BiMgO(BO3) (space group Pnma) by HSE06 hybrid DFT → unit cell volume (28 atoms) 318.9 Å³, volume per atom 11.39 Å³
Ba2CoMoO6 (space group Fm-3m) by DFT-LDA → unit cell volume (Z = 4) 498.8 Å³
InGaS3 (space group Cmc2_1) by DFT-LDA → volume of the conventional unit cell 428.2 Å³, number of formula units Z 4
MnWF6 (space group R-3) by PET-OMat-S (machine-learned potential) → conventional cell volume (hexagonal axes) 400.4 Å³, number of formula units Z 3